Computed values

We ran HSEsol on La2ScFeO6 in Pm (remark: another spin order may be lower) and found that its magnetic moment is 5.0 μB per formula unit.
When Cu2Mg11O13 in C2/m is calculated with DFT (r2SCAN), the magnetic moment is 0.00 μB/formula unit.
We ran DFT (r2SCAN) on Ti$_2$Ge$_3$SiF$_{18}$ in P$\bar{1}$, No. 2 and found that its net magnetic moment per formula unit is 0.00 μB.
We ran DFT (r2SCAN) on Sc$_3$O$_4$ in Fd$\bar{3}$m, No. 227 (remark: the magnetic order is undecided) and found that its net magnetic moment is 0.44 μB per formula unit.
When Li4FeO5 in P-1 is calculated with r²SCAN+U, the net magnetic moment is 0.00 μB/formula unit.
When CoC2N2S2 in C2/m is calculated with r²SCAN+rVV10 (remark: other calculations of this phase find no net moment), the magnetic moment per formula unit is 3.00 μB.
When CoBr2 in P-3m1 is calculated with DFT (r2SCAN) (remark: in its own antiferromagnetic order), the net magnetic moment is 0.00 μB per formula unit.
We ran DFT (r2SCAN) on Mg$_3$InN$_3$ in P4$_1$, No. 76 and found that its net magnetic moment is 0.00 μB/formula unit.
When HfNi12Ga3 in P4/mmm is calculated with DFT (r2SCAN) (remark: the magnetic order is undecided), the total spin moment per formula unit is 2.61 μB.
When L12 TiCo$_3$ is calculated with DFT-PBE, the magnetic moment is 2.69 μB per formula unit.
We ran DFT (r2SCAN) on Sc$_4$MgIn$_3$ in Pmma, No. 51 and found that its net magnetic moment is 0.00 μB/formula unit.
We ran DFT (r2SCAN) on Sc$_2$Pt$_2$Ge in P4/mbm, No. 127 and found that its net magnetic moment per formula unit is 0.00 μB.
We ran DFT (r2SCAN) on MnMoPtNi in Pmmm (remark: doubtful; another spin order may be lower) and found that its net moment is 0.96 μB/formula unit.
We ran DFT (r2SCAN) on RbCr$_2$H$_6$F in Cmc2$_1$, No. 36 and found that its total spin moment per formula unit is 0.00 μB.
We ran TASK on SrAgCrTe$_3$ in P2$_1$/m, No. 11 (remark: other calculations of this phase find no net moment) and found that its net magnetic moment is 3.0 μB/formula unit.
We ran DFT (r2SCAN) on LiSnS$_2$ in R$\bar{3}$m, No. 166 and found that its magnetic moment is 0.00 μB/formula unit.
We ran DFT (r2SCAN) on K2UF6 in P-62m (remark: other calculations of this phase find no net moment) and found that its total magnetic moment is 2.00 μB/formula unit.
We ran DFT (r2SCAN) on CePtSi$_3$ in I4mm, No. 107 and found that its net moment is 0.89 μB/formula unit.
When CaPd$_2$Ga in Fm$\bar{3}$m, No. 225 is calculated with DFT (r2SCAN), the total magnetic moment per formula unit is 0.00 μB.
We ran DFT (r2SCAN) on Hg$_3$Pd$_2$Ir$_3$Te$_6$ in Cmcm, No. 63 and found that its net magnetic moment per formula unit is 0.00 μB.
When GdSI in Pmmn, No. 59 is calculated with r²SCAN+rVV10, the total spin moment is 0.00 μB/formula unit.
We ran DFT (r2SCAN) on CoPtCu in P4/nmm, No. 129 and found that its net moment per formula unit is 2.17 μB.
We ran DFT (r2SCAN) on LaMn$_2$F$_8$ in I$\bar{4}$2m, No. 121 (remark: another spin order may be lower) and found that its magnetic moment per formula unit is 9.00 μB.
We ran r²SCAN+rVV10 on Sn$_4$Se$_4$Br in I4/m, No. 87 and found that its net magnetic moment is 0.00 μB per formula unit.
We ran r²SCAN+rVV10 on MgAl$_2$Te$_4$ in I$\bar{4}$2m, No. 121 and found that its net magnetic moment is 0.00 μB per formula unit.
We ran DFT (r2SCAN) on LaNiIn$_4$ in Cmcm, No. 63 and found that its net magnetic moment is 0.00 μB per formula unit.
We ran DFT-PBEsol on tetragonal Mn$_3$Ge (remark: not the ground state) and found that its net magnetic moment per formula unit is 4.64 μB.
We ran r²SCAN+rVV10 on NaBiSb in P$\bar{6}$m2, No. 187 and found that its total magnetic moment is 0.00 μB/formula unit.
We ran HSE06+D3 on A15 V3Ge in Pm-3n and found that its net magnetic moment is 1.1 μB/formula unit.
When BaI2 in Fm-3m is calculated with DFT (r2SCAN), the total spin moment is 0.00 μB per formula unit.
When CoNi$_5$Cu$_{10}$ in Cmmm, No. 65 is calculated with DFT-PBEsol (remark: another spin order may be lower), the magnetic moment per formula unit is 2.47 μB.
We ran DFT (r2SCAN) on rutile HfO$_2$ in P4$_2$/mnm, No. 136 and found that its total magnetic moment is 0.00 μB/formula unit.